Simulation summary

According to SCAN, Ga4P3N [P-43m] (remark: doubtful: it includes the strain energy of another functional's geometry) has a GaP–GaN mixing energy (F-43m endmembers as reference) of 168.9 meV/atom.